Simulation summary

Within r²SCAN, Pb2GeSn (Pmm2) (remark: without LO-TO splitting) is found to have a highest Γ-point phonon frequency of 192 cm^-1.
Within r2SCAN+rVV10, LaYTe2 (R-3m) is found to have an electric field gradient V_zz at Te of 0.08 ×10²¹ V/m² and a Te quadrupolar asymmetry parameter η_Q of 0.00.